Calculated properties

[HSE06] GaSiO3 (I41/a): calculated Eg (direct) = 4.41 eV, calculated SOC-corrected band gap = 4.39 eV
[HSE06] glassy La0.1818Hf0.1818O0.6364, Pb at the Hf position, site average (remark: this method missed its lab check; a learned potential made the glass; only 2 of 6 sites gave a value): ε_vert(+1→0) − E_VBM = 2.25 eV, vertical charge transition level below the CBM, charge +1 to 0 = 3.03 eV
[HSE06] Ba4As2S (I-42d): high-frequency dielectric constant ε∞ = 7.16, index of refraction (n) = 2.68, birefringence δ = 0.045, electronic zero-frequency reflectivity R(0) = 0.208, electronic contribution to the polarizability = 37.9 Å³ per formula unit
[r2SCAN] ZnScO2 (R3m): calculated band gap = 0.0 eV